Simulation summary

r²SCAN run on zinc telluride finished: hydrostatic piezoelectric coefficient dh = 0.0 pC/N, maximum shear piezoelectric coefficient = 2.9 pC/N, largest squared coupling factor of the thickness-shear mode = 0.3 %